Simulation summary

formula  symmetry  theory  remark  result
InTa2  I4/mmm  HSE06  -  cell volume 114.9 Å³; number of formula units Z 2
Bi2CdSr  I4/mmm  r²SCAN+rVV10  -  cell volume 495.0 Å³; number of formula units Z 4
Se2Sr  I4/mmm  PBEsol  -  cell volume (Z = 2) 172.5 Å³; volume per atom 28.75 Å³
Al6La2Pd5Pt3  Pm  PBEsol  -  cell volume 277.2 Å³; number of formula units Z 1
BaBiKTe3  P21/m  PET-MAD-S 1.6 (machine-learned potential)  -  cell volume (12 atoms) 477.0 Å³; volume per atom 39.75 Å³
monoclinic Cu2S3Si  -  HSE06  -  cell volume 427.6 Å³; number of formula units Z 4
palladium  Fm-3m  EAM (force field)  -  cell volume 58.88 Å³; number of atoms in the cell 4
CCa2O6Si  R32  PBE  -  cell volume (hexagonal axes, Z = 3) 407.4 Å³
ILa2Ru2  P63/mmc  r²SCAN+rVV10  -  cell volume 287.0 Å³; number of formula units Z 2
GeI6Mn2  P-31m  rev-vdW-DF2  -  cell volume (9 atoms) 304.4 Å³
Al2GaN3  I4/mmm  TPSS  -  cell volume 105.6 Å³; number of formula units Z 2
Al2AsIn2P3  Cmm2  PET-OMat-S+D3(BJ) (machine-learned potential)  -  cell volume 373.2 Å³; number of formula units Z 2
CuLiYZn  P4/nmm  r2SCAN  -  cell volume (Z = 2) 143.6 Å³; volume per atom 17.95 Å³
Co2GaMg3  P4/mmm  HSE06  doubtful: it relaxed to a cell whose proportions differ from the given one's by over 8%  cell volume 103.6 Å³; number of formula units Z 1
AsIn4N3  Pmm2  PBEsol  -  cell volume (Z = 1) 143.9 Å³
Ge3Ni4SbY2  P-4m2  r2SCAN  -  cell volume (10 atoms) 166.3 Å³; volume per atom 16.63 Å³
Al3NiTa2  P63/mmc  HSE06  -  cell volume (12 atoms) 175.1 Å³
orthorhombic cesium molybdate  -  r2SCAN  -  cell volume (28 atoms) 649.6 Å³
clausthalite (lead selenide)  -  LDA  -  cell volume (Z = 4) 220.1 Å³
Al4CoNi3  P4/mmm  PBEsol  -  cell volume (Z = 1) 92.99 Å³
Al2BiLuO6  P4/mmm  SevenNet-0 (machine-learned potential)  -  cell volume 103.9 Å³; number of atoms in the cell 10
CSi3  P-4m2  LDA  -  cell volume (Z = 1) 57.08 Å³
F48Ir7Mg8Zn  R-3  r2SCAN  -  cell volume (hexagonal axes) 2385 Å³; number of atoms in the cell 192
Lu2BiO2  I4/mmm  HSEsol  -  cell volume (10 atoms) 186.3 Å³
CGe2Si  P-4m2  PBE+D3  -  cell volume (4 atoms) 67.06 Å³
Bi24Ga7O48Sc  Cm  r²SCANh  -  cell volume 2517 Å³; number of atoms in the cell 160
D022 Ni3V  -  r2SCAN  -  cell volume 86.84 Å³; number of formula units Z 2
tungsten disulfide  P-3m1  PBE+D3(BJ)  -  cell volume (3 atoms) 51.84 Å³
Mn8ReW3  P3m1  PBEsol  -  cell volume (12 atoms) 142.7 Å³
Ni2AgCu2  I4mm  EAM (force field)  -  cell volume 128.3 Å³; number of formula units Z 2
Nd8MnCr7O24  P-1  r²SCAN+U  -  cell volume 464.0 Å³; number of atoms in the cell 40
MoNSb  P4/nmm  PBE  -  cell volume 107.5 Å³; number of atoms in the cell 6